Simulation summary

We ran r2SCAN on orthorhombic Ru4ZnP2(1 0 0) surface (Pnma) (remark: on (100), O next to Zn, H to Ru) and found that its barrier to splitting gaseous H2O in r2SCAN is 0.45 eV, its barrier to splitting adsorbed H2O in r2SCAN is 0.86 eV, its transition-state energy for splitting H2O in r2SCAN is 0.45 eV and its energy of H2O's fragments side by side in r2SCAN is 0.00 eV.